When Mn2NbSi (Fm-3m) is calculated with r2SCAN, the magnitude of the spin polarization at the Fermi level is 2 %.